Calculated properties

| crystal | space group | theory | result |
|---|---|---|---|
| NbS<sub>4</sub> | C2/c, monoclinic | r2SCAN+rVV10 shifted to the HSE06 gap | calculated absorption onset relative to the band gap 0.15 eV; direct absorption edge (α = 10 μm⁻¹) 1.85 eV; theoretical maximum power conversion efficiency of a 0.5 μm thick solar cell from direct absorption 25.7 % |
| Gd<sub>2</sub>GeO<sub>5</sub> | Pnma, orthorhombic | r2SCAN and HSE06 | ε(0) 14 |